{"formula": "Al2BP3", "sg": "I-4m2", "xc": "PET-OMAD-S (machine-learned potential)", "unit cell volume [Å³]": 206.6, "number of formula units Z": 2}
{"formula": "Ru7Co", "sg": "Fm-3m", "xc": "r²SCAN", "volume of the conventional unit cell [Å³]": 423.0, "number of atoms in the cell": 32, "volume per atom [Å³]": 13.22}
{"formula": "B1 LaN", "xc": "PBE", "unit cell volume (8 atoms) [Å³]": 149.4}
{"formula": "L12 Pd3Sn", "xc": "PET-OMAD-S (machine-learned potential)", "unit cell volume [Å³]": 62.67, "number of formula units Z": 1}